Computed values

r2SCAN run on TmFe6Sn6 (space group #191) finished: net magnetic moment excluding 4f moments = 0.00 μB per formula unit